Simulation summary

Compound; Space group; Functional; Remark; Result
Cd4Zn3S6Se; R3m, rhombohedral; r2SCAN; -; cell volume (hexagonal axes, Z = 3) 977.8 Å³
Fe2Ta11Se8; Pnnm, orthorhombic; r2SCAN; -; "volume of the unit cell (42 atoms) 817.3 Å³; volume per atom 19.46 Å³"
B2 NiSi; -; GFN1-xTB (tight binding); -; "unit cell volume (2 atoms) 26.07 Å³; volume per atom 13.04 Å³"
NaTmSe2; R-3m, rhombohedral; PBEsol; -; "unit-cell volume (hexagonal axes) 295.4 Å³; number of atoms in the cell 12"
MoZn4; Im-3m; HSE06; doubtful; unit cell volume (Z = 2) 225.4 Å³
Ba2Pd4Sn3As; P-4m2, tetragonal; r2SCAN; -; "cell volume V 238.7 Å³; number of formula units Z 1; volume per atom 23.87 Å³"
Fe2Co3Pd4; C2/m, monoclinic; r2SCAN; -; unit-cell volume (Z = 2) 237.8 Å³
BaSnHf2O6; P4/mmm; r2SCAN; -; "unit cell volume 141.3 Å³; number of formula units Z 1"